First-principles data

Calculations on InMn2Hf3 [P4/mmm] with r²SCAN yield an electrons per atom (filled shells, In 5p) of 2.4 and a band centre from the Fermi level (filled shells, In 5p) of -3.11 eV.